Calculated properties

Y3BiO4Br4 (space group Pmm2) by DFT (r2SCAN) → unit cell volume (Z = 1) 255.4 Å³
RhIrPdPt (space group R3m) by DFT (r2SCAN) → cell volume (hexagonal axes) 174.5 Å³, number of atoms in the cell 12